LiPdAu3C6N6 [P312]
functional: DFT-PBEsol
volume of the unit cell (Z = 1): 260.0 Å³
volume per atom: 15.29 Å³

hexagonal NiSb
functional: DFT-PBEsol
conventional cell volume: 67.38 Å³
number of formula units Z: 2

tetragonal Sr$_2$SeH$_2$ [I4/mmm, tetragonal]
functional: DFT (LDA)
volume of the unit cell (Z = 2): 188.9 Å³
volume per atom: 18.89 Å³

monoclinic K$_2$In$_2$Sb$_2$O [C2/m, monoclinic]
functional: r²SCAN+rVV10
cell volume V: 400.8 Å³
number of formula units Z: 2
volume per atom: 28.63 Å³

InAl4P5 [R3m]
functional: PET-OMAD-S (machine-learned potential)
unit-cell volume (hexagonal axes, 30 atoms): 641.5 Å³

monoclinic AgVO$_2$(NO$_3$) [P2$_1$/m, monoclinic]
functional: r²SCAN+U+rVV10
volume of the unit cell: 199.7 Å³
number of atoms in the cell: 16

trigonal Au$_2$PdInSb [P3m1, trigonal]
functional: SG4
volume of the unit cell: 105.1 Å³
number of atoms in the cell: 5
volume per atom: 21.02 Å³

Heusler NbRu$_2$Al
functional: DFT-PBEsol
unit cell volume (16 atoms): 229.5 Å³

rhombohedral CaSb$_2$SnO$_6$ [R3, rhombohedral]
functional: rMS-RPBEl
remark: doubtful
conventional cell volume (hexagonal axes, Z = 3): 523.3 Å³
volume per atom: 17.44 Å³

Na2TeO4 [I4/mmm]
functional: hybrid DFT (HSE06)
unit cell volume (Z = 2): 180.8 Å³
volume per atom: 12.92 Å³

orthorhombic MgSc$_5$Cu$_6$ [Immm, orthorhombic]
functional: DFT-PBEsol
cell volume (Z = 2): 392.2 Å³

orthorhombic CaMgPd$_2$O$_6$ [Amm2, orthorhombic]
functional: DFT (LDA)
volume of the conventional unit cell: 203.1 Å³
number of atoms in the cell: 20

gamma-Mg$_2$GeO$_4$
functional: DFT (r2SCAN)
unit cell volume (Z = 8): 561.1 Å³

rhombohedral Ca$_2$N [R-3m, rhombohedral]
functional: B3LYP
volume of the unit cell (hexagonal axes, 9 atoms): 220.1 Å³

Pt
functional: DFT-PBE
unit cell volume: 62.42 Å³
number of atoms in the cell: 4

tetragonal YZrSb [P4/nmm, tetragonal]
functional: DFT-PBEsol
volume of the unit cell: 147.5 Å³
number of formula units Z: 2